First-principles data

## rhombohedral BiAlO3 in R3c, neutral Bi vacancy, Bi-rich
r2SCAN results
unrelaxed defect formation energy: 7.68 eV
change in total magnetic moment: 2.8 μ_B

## Sr3ZnPtO6 in R-3c, neutral Sr vacancy, Sr-rich
r2SCAN results
unrelaxed defect formation energy: 8.81 eV
change in total magnetic moment: 0.0 μ_B